Simulation summary

monoclinic Fe2Mn2Cd3Li5Rb7S14 (#8) | r²SCAN+rVV10 | twist rate of the spin spiral: 378 ° per nm | spin-spiral period length 2π/q: 10 Å | canting angle from collinear alignment of the spin spiral's closest spins that rotate relative to each other: 76 °